Simulation summary

Within DFT-r2SCAN, Sc2InAl in P4/mmm is found to have a volume of the unit cell (4 atoms) of 83.20 Å³ and a volume per atom of 20.80 Å³.

NbWSi in No. 59 was studied in PET-MAD-S 1.6 (machine-learned potential) (remark: doubtful: it relaxed to a cell whose proportions differ from the given one's by over 8%), where its volume of the unit cell equals 93.78 Å³ and its number of atoms in the cell equals 6.

Co2Fe in No. 164 was studied in DFT-PBEsol, where its volume of the unit cell equals 31.97 Å³ and its number of formula units Z equals 1.

Within DFT-PBEsol, GaMg3C in No. 221 is found to have a volume of the unit cell (5 atoms) of 83.55 Å³ and a volume per atom of 16.71 Å³.

Bi2In6Ca3Sb in No. 12 was studied in DFT-HSE06, where its volume of the unit cell equals 672.6 Å³, its number of atoms in the cell equals 24 and its volume per atom equals 28.03 Å³.

Zn2Hg2S3Se in No. 6 was studied in Stillinger-Weber (force field), where its volume of the unit cell (8 atoms) equals 184.4 Å³ and its volume per atom equals 23.05 Å³.

Within DFT-r2SCAN, GeSi2 in No. 53 is found to have a volume of the unit cell of 251.3 Å³ and a number of atoms in the cell of 12.

α-ditantalum carbide in No. 164 was studied in PET-OMAD-S (machine-learned potential), where its volume of the unit cell (3 atoms) equals 40.76 Å³.

CsZr2V3O12 in R-3c was studied in DFT-PBEsol, where its volume of the unit cell (hexagonal axes) equals 1852 Å³ and its number of formula units Z equals 6.

Within DFT-r2SCAN, AlCuNi in No. 63 is found to have a volume of the unit cell of 140.1 Å³ and a number of formula units Z of 4.

TaNb3As2Bi2 in No. 8 was studied in DFT-r2SCAN, where its volume of the unit cell equals 322.6 Å³, its number of formula units Z equals 2 and its volume per atom equals 20.16 Å³.

Within PET-MAD-S 1.6 (machine-learned potential), Ga3As2Sb in Imm2 is found to have a volume of the unit cell of 296.6 Å³, a number of formula units Z of 2 and a volume per atom of 24.71 Å³.

Within DFT-r2SCAN, Zr2Si2SeS in No. 99 is found to have a volume of the unit cell of 108.7 Å³ and a number of formula units Z of 1.

SnSi3S8 in No. 81 was studied in DFT-r2SCAN, where its volume of the unit cell (12 atoms) equals 285.8 Å³.

Within DFT-PBEsol, Al5As4Sb in I-4m2 is found to have a volume of the unit cell of 482.4 Å³, a number of formula units Z of 2 and a volume per atom of 24.12 Å³.

Within r²SCAN+rVV10, NiBeMg5Se8 in No. 71 is found to have a volume of the unit cell (Z = 2) of 603.5 Å³.